r2SCAN run on Ba3Au4 (space group #148) finished: energy above hull (E_hull) = 24 meV per atom, cohesive energy (E_coh) = 3.61 eV per atom, electronic density of states at the Fermi level N(E_F) = 0.62 per eV per atom, bare Sommerfeld coefficient = 10.22 mJ/(mol K²), density = 9.27 g/cc, formation energy with SOC = -0.750 eV per atom
r2SCAN run on Ba4CuAu3 (space group #25) finished: energy above hull (E_hull) = 25 meV per atom, cohesive energy (E_coh) = 3.37 eV per atom, electronic density of states at the Fermi level N(E_F) = 0.73 per eV per atom, bare Sommerfeld coefficient = 13.68 mJ/(mol K²), density = 7.45 g/cc, formation energy with SOC = -0.581 eV per atom
r2SCAN run on BaMg3 (space group Fm-3m) finished: energy above hull (E_hull) = 82 meV per atom, cohesive energy (E_coh) = 1.80 eV per atom, electronic density of states at the Fermi level N(E_F) = 0.62 per eV per atom, bare Sommerfeld coefficient = 5.84 mJ/(mol K²), density = 2.86 g/cc
PBEsol+DMFT run on Co2AuSn4 (space group R-3m), at 10 GPa finished: linear specific heat coefficient γ = 9.037 mJ/(mol K²)
r2SCAN run on MgCo2Si (space group #123) finished: energy above hull (E_hull) = 60 meV per atom, cohesive energy (E_coh) = 4.17 eV per atom, electronic density of states at the Fermi level N(E_F) = 0.23 per eV per atom, bare Sommerfeld coefficient = 2.12 mJ/(mol K²), density = 6.01 g/cc
PBEsol+DMFT run on La3RhAg2In3 (space group #189) finished: linear specific heat coefficient γ = 24.309 mJ/(mol K²)
r2SCAN run on LiTaO2 (space group #194) finished: ρ(300 K) = 9.48 g/cc, static bulk modulus = 165 GPa, bulk modulus (0 K) = 159 GPa, bulk modulus (300 K) = 155 GPa, constant-pressure heat capacity at 300 K = 77.2 J/(mol K), heat capacity per unit mass at 300 K = 0.350 kJ/(kg K)
PBEsol+DMFT run on Ni9Ga3BC2 (space group P-3m1) finished: linear specific heat coefficient γ = 18.66 mJ/(mol K²)
r2SCAN run on Mn6Co5Ru (space group #71) finished: energy above hull (E_hull) = 85 meV per atom, cohesive energy (E_coh) = 4.21 eV per atom, electronic density of states at the Fermi level N(E_F) = 0.84 per eV per atom, bare Sommerfeld coefficient = 23.8 mJ/(mol K²), density = 8.48 g/cc
r²SCAN, harmonic, at constant volume run on Ba5Ga6O14 (space group #36) finished: r2SCAN harmonic phonon heat capacity at 298 K = 503 J/(mol K)
PBEsol+DMFT run on MoGa (space group #141) finished: linear specific heat coefficient γ = 3.090 mJ/(mol K²)
r2SCAN run on Ta6W5Mn (space group #71) finished: energy above hull (E_hull) = 39 meV per atom, cohesive energy (E_coh) = 7.64 eV per atom, electronic density of states at the Fermi level N(E_F) = 0.67 per eV per atom, bare Sommerfeld coefficient = 18.8 mJ/(mol K²), density = 17.16 g/cc, formation energy with SOC = -0.071 eV per atom
PBEsol+DMFT run on FeNi2Te4 (space group #12), (100)-plane biaxial strain: -0.5% finished: linear specific heat coefficient γ = 18.991 mJ/(mol K²)
PBEsol+DMFT run on PdSe2 (space group #205) finished: linear specific heat coefficient γ = 5.088 mJ/(mol K²)
r2SCAN run on Ni19Ge12 (space group #5) finished: vib. entropy (50 K) = 87 J/(mol K), vib. entropy (100 K) = 310 J/(mol K), vib. entropy (200 K) = 707 J/(mol K), vib. entropy (298 K) = 986 J/(mol K), vib. entropy (600 K) = 1507 J/(mol K), vib. entropy (1000 K) = 1897 J/(mol K)
r²SCAN+rVV10 run on BaSn4Sb2 (space group R-3m) finished: energy above hull (E_hull) = 158 meV per atom, cohesive energy (E_coh) = 3.33 eV per atom, electronic density of states at the Fermi level N(E_F) = 0.35 per eV per atom, bare Sommerfeld coefficient = 5.74 mJ/(mol K²), density = 6.30 g/cc, formation energy with SOC = -0.229 eV per atom
r²SCAN, harmonic, at constant volume run on LaTiSbO6 (space group #149) finished: r2SCAN harmonic phonon heat capacity at 298 K = 170.1 J/(mol K)
r2SCAN run on Mg3In4 (space group I4/mmm) finished: energy above hull (E_hull) = 68 meV per atom, cohesive energy (E_coh) = 2.16 eV per atom, electronic density of states at the Fermi level N(E_F) = 0.40 per eV per atom, bare Sommerfeld coefficient = 6.65 mJ/(mol K²), density = 5.27 g/cc
PBEsol+DMFT run on Ni3GeSe4 (space group #42) finished: linear specific heat coefficient γ = 21.096 mJ/(mol K²)
r2SCAN run on NbPd4Au2 (space group #1) finished: energy above hull (E_hull) = 50 meV per atom, cohesive energy (E_coh) = 4.50 eV per atom, electronic density of states at the Fermi level N(E_F) = 0.52 per eV per atom, bare Sommerfeld coefficient = 8.61 mJ/(mol K²), density = 13.62 g/cc, formation energy with SOC = -0.271 eV per atom
r2SCAN run on Ni2PdPtGe2 (space group P4mm) finished: energy above hull (E_hull) = 0.0 meV per atom, cohesive energy (E_coh) = 4.88 eV per atom, electronic density of states at the Fermi level N(E_F) = 0.17 per eV per atom, bare Sommerfeld coefficient = 2.40 mJ/(mol K²), density = 11.54 g/cc, formation energy with SOC = -0.397 eV per atom
r2SCAN run on HfCo4Si2 (space group #136) finished: energy above hull (E_hull) = 79 meV per atom, cohesive energy (E_coh) = 5.40 eV per atom, electronic density of states at the Fermi level N(E_F) = 0.71 per eV per atom, bare Sommerfeld coefficient = 11.69 mJ/(mol K²), density = 8.97 g/cc, formation energy with SOC = -0.452 eV per atom
r2SCAN run on MnCo4Zn (space group C2/m) finished: energy above hull (E_hull) = 38 meV per atom, cohesive energy (E_coh) = 3.99 eV per atom, electronic density of states at the Fermi level N(E_F) = 0.62 per eV per atom, bare Sommerfeld coefficient = 8.82 mJ/(mol K²), density = 8.40 g/cc
PBEsol run on calcite-type ScBO3 (space group R-3c) finished: isotropically averaged linear thermal expansion coefficient (TEC) at 300 K = 4.668 ppm/°C, Grüneisen coefficient at a temperature of 300 K = 0.876, C_p at 300 K = 80.00 J/(mol K), 298.15 K entropy = 69.30 J/(mol K); vs experiment: linear thermal expansion coefficient = 9.72 10⁻⁶/K (calcite type, along c, 298 K)